Computed values

GGA-PBEsol run on YLu3As2SbBi (Pm) finished: volume of the conventional unit cell = 202.1 Å³, number of atoms in the cell = 8, volume per atom = 25.27 Å³